First-principles data

* LaTi2Fe9 (R-3m): DFT-r2SCAN magnetic moment 18.03 μB/formula unit
* Li2C12IBr (P1): r2SCAN+rVV10 total magnetic moment per formula unit 0.00 μB